First-principles data

Formula, Space group, Functional, K0 [GPa]
triclinic Ag7ZnGa7TcTe4S12, "P1, No. 1", DFT-r2SCAN, 58